Simulation summary

| formula | symmetry | case | theory | remark | result |
|---|---|---|---|---|---|
| Ag1 Cs1 S2 Zn1 | Cmme | - | PBEsol | doubtful | hole mass (harmonic mean over directions) 1.039 m_e |
| Al1 Ga2 In3 P6 | Pm | at a pressure of 6 GPa | r2SCAN | - | hole mass (harmonic mean over directions) 0.362 m_e |
| Ag2 Ge1 S2 Se2 Sr1 | C2 | - | TASK | - | hole mass (harmonic mean over directions) 0.419 m_e |
| Rb2GeBr3Cl2I | P1 | - | optB88-vdW | - | hole mass (harmonic mean over directions) 0.876 m_e; median energy of the optical transitions 5.290 eV |
| BeZn3Se4 | P-43m | +3% uniaxial strain along [001] | r2SCAN | - | hole mass (harmonic mean over directions) 0.354 m_e; energy relative to the unstrained cell 3.762 meV/atom; uniaxial stress, positive in tension 1.950 GPa |
| RuF2I2 | Cmmm | - | r2SCAN+rVV10 | not the ground state; doubtful: it relaxed to a cell whose proportions differ from the given one's by over 8% | hole mass (harmonic mean over directions) 0.899 m_e; shear modulus (Hill average) 11.37 GPa; Young's modulus (Hill average) 28.68 GPa; largest spin moment on one atom 1.559 μB; Poisson's ratio (Hill average) 0.261 |
| In1 N4 Sc2 Y1 | P4mm | - | vdW-DF2 | - | hole mass (harmonic mean over directions) 0.387 m_e |
| Mo1 Se4 Te4 W3 | Cm | +2% uniaxial deformation along [100], cell otherwise fixed | r2SCAN+D3(BJ) | doubtful | hole mass (harmonic mean over directions) 1.241 m_e |
| Ca2 Ga1 Nb1 O6 | I4/m | - | WC | doubtful | hole mass (harmonic mean over directions) 2.035 m_e |
| cubic perovskite CsCdCl<sub>3</sub> | - | - | PBEsol | doubtful | hole mass (harmonic mean over directions) 0.548 m_e |
| C18H12N4 | P-1 | at 1 GPa | PBEsol+D3 | doubtful | hole mass (harmonic mean over directions) 0.653 m_e |
| Cs4Mg2SnSi | Amm2 | - | SCAN | - | hole mass (harmonic mean over directions) 0.923 m_e |